Calculated properties

ZrGe2O6 (space group R3)
functional: the Bethe-Salpeter equation (on r2SCAN's bands)
binding energy of the lowest singlet exciton by the Bethe-Salpeter equation: 0.964 eV
height of the first bright exciton above the lowest singlet: 0.000 meV
total oscillator strength of the first bright exciton: 0.35 per nm³
height of the lowest singlet exciton above the lowest triplet: 152.7 meV

Sc3InN (space group P4/mmm), O substituting for N, under -0.5% of biaxial strain in the (001) plane, 16.7% O
functional: DFT-PBE
density of states within about 0.4 eV of the Fermi level: 0.494 states/eV per atom

SrCa4 (space group P6_3/mmc)
functional: r2SCAN+rVV10
density: 1.83 g/cm³
cohesive energy: 2.14 eV/atom

InBN2 (space group P-4m2), +0.5% biaxial strain in the (001) plane
functional: PET-OMAD-S (machine-learned potential)
energy relative to the unstrained cell: 0.555 meV/atom
mean in-plane stress, positive in tension: 1.780 GPa